Computed values

HISS run on Al₆SrZn₄ [P-6m2] finished: volume per atom = 18.1 Å^3/atom